Simulation summary

Calculations on Cs3TlCu4Ge4Se12 (P4cc) (temperature: 300) with r2SCAN meta-GGA yield a Γ_4ph/Γ_total of heat-carrying phonons at 300 K (r2SCAN, BTE) of 24.6 % and a r2SCAN BTE mean free path Λ_50 at 50% thermal conductivity accumulation at 300 K of 1.7 nm.